Computed values

## Sm5Ir2 (C2/c), (110) surface, ending in Sm over Ir
DFT (r2SCAN) results
surface formation energy: 1.11 J/m²

## ordered W0.25Mo0.75Se2 (P-6m2, hexagonal)
r2SCAN and r2SCAN+rVV10 results
remark: signs depend on the cell's orientation
linear electro-optic coefficient r22: 0.09 pm/V

## SrPb4Se4S (Immm)
hybrid DFT (HSE06) results
largest Se–ligand distance in the first coordination shell: 3.098 Å

## P63/mmc Mo2GaC(10-12) on P4/mmm BaNb4O6(001)
r2SCAN+rVV10 results
work of separation W_sep: 1.84 J/m²
minimum distance across the interface d_min: 2.03 Å
work function difference (Mo2GaC minus BaNb4O6): 0.90 eV

## V2Ni9Sn intermetallic (P4/mmm, tetragonal)
DFT (r2SCAN) results
5p orbital population per Sn atom (occupied states): 3.1
tin 5p band centre (filled states only, Fermi level at zero): -4.80 eV

## C9H10AgNO2 (P21, monoclinic), (001) slab, H-terminated, with H (out of CH), C (out of CH), H, C, C and CH beneath, from the bulk band edges
r2SCAN+rVV10 results
conduction band minimum below the vacuum level: 1.53 eV

## BiWSbO6 (C2), no spin
DFT (r2SCAN) results
calculated smallest direct gap: 2.51 eV

## La2Zn2Sn intermetallic (P4/mbm, tetragonal)
DFT (r2SCAN) results
mean atoms-in-molecules (AIM) charge on La: 1.20 e
mean atoms-in-molecules (AIM) charge on Zn: -0.70 e
mean atoms-in-molecules (AIM) charge on Sn: -1.01 e